r²SCAN run on YZnGa [P63mc] finished: unit cell volume (Z = 2) = 119.7 Å³, volume per atom = 19.95 Å³
LDA run on SnMgO2 [P4mm] finished: unit cell volume (Z = 3) = 199.9 Å³
r²SCAN run on MgIn2GeN4 [No. 31] finished: volume of the conventional unit cell = 217.4 Å³, number of formula units Z = 2
PBEsol run on intermetallic VNi6In [No. 123] finished: unit cell volume (Z = 1) = 92.68 Å³, volume per atom = 11.58 Å³
r²SCAN run on intermetallic Sm2Ir2Cd [No. 71] finished: unit-cell volume = 221.5 Å³, number of formula units Z = 2
MACE-MPA-0 (machine-learned potential) run on Ge3N2O3 [No. 36] finished: unit-cell volume (Z = 4) = 361.5 Å³, volume per atom = 11.30 Å³
SevenNet-l3i5 (machine-learned potential) run on GdNbO4 (gadolinium niobate) [No. 141] finished: volume of the unit cell (24 atoms) = 372.0 Å³
PBEsol run on Ti3C2N [No. 164] finished: cell volume (Z = 1) = 58.16 Å³